Task: estimate the r2SCAN+rVV10 result for Ge₄S₅ (space group Immm).
Answer: shear modulus 31 GPa and Young's modulus 80 GPa

Task: estimate the r2SCAN+U result for Rb₂Pu₂O₇ (space group P2₁/c).
Answer: energy above hull 17 meV/atom and density 6.73 g/cm³

Q: What does r2SCAN+U give for BaCu₄O₄ (space group P4/nbm)?
A: The plasma frequency is 1.01 eV, the rms Fermi velocity is 1.35 ×10⁵ m/s, the resistivity times mean free path is 72.4 ×10⁻¹⁶ Ω m², the lowest plasma frequency is 0.67 eV, the highest plasma frequency is 1.14 eV and the resistivity times mean free path along best axis is 58.9 ×10⁻¹⁶ Ω m².

Task: estimate the DFT (r2SCAN) result for GaSbF6 (space group C2/m).
Answer: quadrupole coupling size (Sb) 13.3 MHz and highest NQR line (Sb) 4.00 MHz

Task: estimate the DFT (r2SCAN) result for RbHg2 (space group Imma).
Answer: elastic constant (C11) 23.5 GPa, elastic constant (C12) 9.2 GPa, elastic constant (C13) 14.7 GPa, elastic constant (C22) 20.9 GPa, elastic constant (C23) 10.5 GPa and elastic constant (C33) 17.4 GPa

Q: What does hybrid DFT (HSE06) give for RbAs₂Cl₈ (space group C2/m)?
A: The calculated band gap is 1.11 eV.

Q: What does PBEsol+DMFT give for PtNi₂Cu₃ (space group P3m1)?
A: The largest lasting moment of a d shell in the paramagnet is 0.394 μB, the largest instantaneous moment of a d shell is 1.034 μB and the mass enhancement of the quasiparticles is 2.138.

Q: What does r2SCAN+rVV10 give for Ag(001) in contact with Pd₂Si(112̄1)?
A: The work of separation is 2.34 J/m², the work of adhesion (at most twice the metal's surface energy) is 2.34 J/m², the contact angle is 36 degrees and the spacing is 1.95 Å.

Task: estimate the r2SCAN+rVV10 with HSE06 band edges result for an indium antisite on the arsenic site (In_As) in WZ InAs.
Answer: zero phonon line (hole capture at charge 0) 0.26 eV, relaxation energy (hole capture at charge 0) 0.12 eV, mean phonon energy (hole capture at charge 0) 16 meV, lower bound on the Huang Rhys factor (hole capture at charge 0) 7.3 and classical barrier to nonradiative capture (hole capture at charge 0) 0.04 eV

Task: estimate the DFT (r2SCAN) result for Ca₄PtGe₃ (space group Pmm2).
Answer: mean interband ε2 from 800 to 2500 nm 15

Task: estimate the DFT (r2SCAN) result for In2AlGaAs2Sb2 (space group Pm) (+3% biaxial strain in the (001) plane, other dimensions held).
Answer: lowest optical phonon at the zone centre (negative if imaginary) 47.30 cm⁻¹

Task: estimate the DFT (r2SCAN) result for SrAuZn₂Ge (space group I4mm).
Answer: interband ε2 (3 eV) 17 and interband ε2 (5 eV) 5.9

Q: What does r2SCAN+rVV10 give for Ba₃Pt₂ (space group R3̄m)?
A: The states at Fermi level with spin-orbit coupling is 0.36 per eV per atom.

In experiments on TiO2 (rutile, P42/mnm), the bulk modulus is 222 GPa (298 K).
Q: What does DFT (r2SCAN) give for TiO₂ (space group C2)?
A: The bulk modulus is 35 GPa.

Q: What does DFT (r2SCAN) give for NbZr₃C₄ (space group Pmmm) (lattice fixed to that of NbTi₃C₄)?
A: The density of states within about 0.2 eV of the Fermi level is 0.202 states/eV per atom.

Q: What does DFT (r2SCAN) give for Sc5Ir6Sn (space group Immm)?
A: The mean Bader basin volume (Sc) is 9.4 Å³, the mean Bader basin volume (Ir) is 22.8 Å³ and the mean Bader basin volume (Sn) is 15.5 Å³.

Q: What does DFT (r2SCAN) give for Pd₄CuAgAu₂ (space group P4/mmm)?
A: The field gradient Vzz (Pd) is -2.09 ×10²¹ V/m², the field gradient's asymmetry (Pd) is 0.56, the quadrupole coupling size (Pd) is 33.4 MHz, the highest NQR line (Pd) is 9.49 MHz, the field gradient Vzz (Cu) is -0.39 ×10²¹ V/m² and the field gradient's asymmetry (Cu) is 0.00.

Q: What does r2SCAN+rVV10 with HSE06 band edges give for a ZrNCl/TiNBr van der Waals heterostructure?
A: The electron barrier from the lower sheet into the upper is 0.831 eV.

Q: What does DFT (r2SCAN) give for LaNiSb (space group F4̄3m) (300 K)?
A: The cubic forces at classical thermal displacements percent of harmonic is 15, the four phonon percent of heat carrying phonons scattering is 23 and the tunnelling percent of conductivity is 12.

Task: estimate the DFT (r2SCAN) result for Ti₄TaRu (space group C2/m) (remark: metallic, and in good metals electrons carry most of the heat).
Answer: bulk over shear modulus 2.36, longitudinal sound speed 5.48 km/s, transverse sound speed 2.85 km/s, mean sound speed 3.19 km/s, Debye temperature 375 K and minimum lattice thermal conductivity 0.97 W/(m K)

Task: estimate the PBEsol+D3(BJ) result for CdHg₂ZnTe₄ (space group P4̄m2).
Answer: formation energy -0.11 eV per atom

Q: What does DFT-LDA give for ScIrCu (space group Cmcm)?
A: The calculated band gap is 0.00 eV.

Q: What does DFT (PBEsol) give for Hf₃Pt₂NiGe₃ (space group P3m1)?
A: The electron effective mass is 0.99 electron masses.

Q: What does r2SCAN+rVV10 with HSE06 band edges give for MgSiAs₂(001) (I4̄2d)/Ga₂O₃(100) (C2/m)?
A: The valence offset (film less substrate) is 2.74 eV and the conduction offset (film less substrate) is 0.32 eV.

Q: What does DFT (r2SCAN) give for Ni₃ScF₁₅ (space group R32)?
A: The magnetic moment is 0.00 μB per atom.

Task: estimate the DFT (r2SCAN) result for HfNbNi₂Si₄ (space group P4mm).
Answer: calculated band gap with spin-orbit coupling 0.00 eV

Task: estimate the DFT (r2SCAN) result for Er₅Au₂Sb (001) (space group I4/mcm) (top layer Sb, then 2 Er).
Answer: work function 4.40 eV

Q: What does DD-RSH-CAM give for a ruthenium atom occupying an yttrium lattice site (Ru_Y) in YAG (Y₃Al₅O₁₂)?
A: The emission width at 300 K (hole capture at charge -1) is 0.77 eV.

Q: What does DFT (r2SCAN) give for YPtZn (space group Pnma)?
A: The electrons per atom (filled shells, Y 4d) is 2.2, the band centre from the Fermi level (filled shells, Y 4d) is -2.80 eV, the electrons per atom (filled shells, Pt 5d) is 9.1, the band centre from the Fermi level (filled shells, Pt 5d) is -3.58 eV, the electrons per atom (filled shells, Zn 3d) is 10 and the band centre from the Fermi level (filled shells, Zn 3d) is -7.34 eV.

Task: estimate the DFT (r2SCAN) result for CuAu-type NiPt (600 K).
Answer: frequency below which heat is carried (50%) 79 cm-1 and frequency below which heat is carried (90%) 148 cm-1

Q: What does DFT (r2SCAN) give for La₂Zn₃Sn₃ (space group Pmmm)?
A: The volume is 24.6 Å³ per atom.

Q: What does DFT (r2SCAN) give for Ru-99 Moessbauer spectrometry of La₃RuPd₂ (space group P4/mmm)?
A: The isomer shift against Ru metal (Ru) is -0.01 mm/s, the quadrupole coupling (Ru) is 0.17 mm/s, the field gradient Vzz (Ru) is 2.14 ×10²¹ V/m² and the field gradient's asymmetry (Ru) is 0.00.